Crystal & Symmetry & Method & Remark & Result \\
\hline
orthorhombic GeO₈SiSr₄ & #22 & hybrid DFT (HSE06) & - & cell volume (56 atoms) 874.0 Å³; volume per atom 15.61 Å³ \\
orthorhombic S₄Si₃ & #19 & DFT (r2SCAN) & - & cell volume 1427 Å³; number of formula units Z 8 \\
trigonal O₆Se₂Zr & #164 & r2SCAN+D3(BJ) & - & cell volume 141.4 Å³; number of atoms in the cell 9 \\
trigonal sodium gallium tin phosphide NaGa₃SnP₄ & #156 & r2SCAN+rVV10 & - & cell volume (9 atoms) 194.0 Å³ \\
wurtzite-derived cadmium germanium nitride & - & DFT (r2SCAN) & - & cell volume (16 atoms) 209.9 Å³ \\
monoclinic Al₂CuIS₃ & #8 & PET-MAD-S 1.6 (machine-learned potential) & - & cell volume 312.7 Å³; number of atoms in the cell 14 \\
tetragonal silver copper indium sulfide AgCuIn₂S₄ & #121 & hybrid DFT (HSE06) & - & cell volume 368.5 Å³; number of formula units Z 2; volume per atom 23.03 Å³ \\
orthorhombic zirconium iron boride ZrFe₂B₄ & #71 & DFT (PBEsol) & - & cell volume 124.1 Å³; number of atoms in the cell 14 \\
Mg2Hg2S3Se & P3m1 & SevenNet-l3i5 (machine-learned potential) & - & cell volume 207.9 Å³; number of atoms in the cell 8; volume per atom 25.99 Å³ \\
rhombohedral Pt₂CuAg intermetallic & #160 & DFT (r2SCAN) & - & cell volume (hexagonal axes) 178.2 Å³; number of formula units Z 3 \\
Ga6Al2As7Sb & Cm & GFN1-xTB (tight binding) & - & cell volume 767.8 Å³; number of formula units Z 2; volume per atom 23.99 Å³ \\
orthorhombic Cd₂PbSe₂Te & #71 & DFT (PBEsol) & - & cell volume 311.0 Å³; number of atoms in the cell 12; volume per atom 25.91 Å³ \\
zinc-blende CdSe & F-43m & SevenNet-0 (machine-learned potential) & - & cell volume 239.7 Å³; number of formula units Z 4; volume per atom 29.96 Å³ \\
B2 RuTi & #221 & revTPSS & - & cell volume (Z = 1) 28.63 Å³ \\
Mn2Cl5 & Cc & r2SCAN+U+rVV10 & - & cell volume (Z = 4) 641.2 Å³ \\
tetragonal Pd₂AgAl intermetallic & #123 & MS-B86bl & - & cell volume (4 atoms) 60.07 Å³ \\
C & R-3m & PBE+rVV10L & - & cell volume (hexagonal axes) 112.6 Å³; number of atoms in the cell 12; volume per atom 9.382 Å³ \\
rhombohedral As₂Ga₃InSb₂ & #160 & DFT-LDA & - & cell volume (hexagonal axes) 633.2 Å³; number of formula units Z 3; volume per atom 26.38 Å³ \\
rhombohedral potassium lanthanum iron oxide KLa₂FeO₆ & #148 & r2SCANh & - & cell volume (hexagonal axes) 421.1 Å³; number of formula units Z 3; volume per atom 14.04 Å³ \\
cubic zirconium nickel phosphide Zr₃Ni₂₀P₆ & #225 & DFT (r2SCAN) & - & cell volume (116 atoms) 1364 Å³ \\
trigonal BiBrF₂ & #164 & r2SCAN+rVV10 & - & cell volume 83.88 Å³; number of atoms in the cell 4 \\
monoclinic scandium yttrium nitride Sc₂YN₃ & #11 & DFT (r2SCAN) & - & cell volume 150.5 Å³; number of atoms in the cell 12 \\
TaGe2Sb & R3m & MACE-MPA-0 (machine-learned potential) & doubtful: it relaxed to a cell whose proportions differ from the given one's by over 8% & cell volume (hexagonal axes) 255.9 Å³; number of atoms in the cell 12; volume per atom 21.33 Å³ \\
tetragonal lithium gold oxide Li₃AuO₃ & #136 & DFT (r2SCAN) & - & cell volume (Z = 4) 295.4 Å³ \\